Simulation summary

When the isolated Ti center in HfO₂:Ti for Δμ(O) = −3 eV is calculated with VASP (HSE06 single points, Freysoldt) (remark: Fermi level 2 eV below the conduction edge), the E_form is 0.329 eV.